DFT results

Crystal  Space group  Theory  Remark  Result
YbNi4Au  F-43m  PBEsol  doubtful  cell volume 319.9 Å³; number of atoms in the cell 24
AlInGa2S6  R3  PBEsol  -  unit cell volume (hexagonal axes) 563.5 Å³; number of formula units Z 3
GeSiO4  P-6m2  PW91  -  cell volume V 236.0 Å³; number of formula units Z 2
Ba2CuO3  Immm  HSE03  -  unit cell volume 204.1 Å³; number of atoms in the cell 12; volume per atom 17.01 Å³
Mg4Pd3Sb4  P-43m  r2SCAN  -  cell volume V (11 atoms) 243.3 Å³
Rb2AlTi2BO8  P3  r2SCAN  -  unit-cell volume (Z = 1) 220.6 Å³
CuGeAsSe  R3m  r2SCANh  -  volume of the unit cell (hexagonal axes, 12 atoms) 259.2 Å³
PbSn4Se5  I4/mmm  PBEsol  -  unit cell volume (20 atoms) 534.1 Å³; volume per atom 26.70 Å³
GaSeI  P21/m  rVV10  -  volume of the conventional unit cell 193.4 Å³; number of formula units Z 2; volume per atom 32.23 Å³
Cd(OH)Cl (cadmium chloride hydroxide)  P-3m1  r2SCAN  -  cell volume V 126.4 Å³; number of atoms in the cell 8
Pb2ZrTiO6 (PZT 50/50)  P4mm  LDA+U  -  cell volume V 130.3 Å³; number of atoms in the cell 10
Ba8Ti3SiS16  Pm  r2SCAN  -  unit cell volume (28 atoms) 772.5 Å³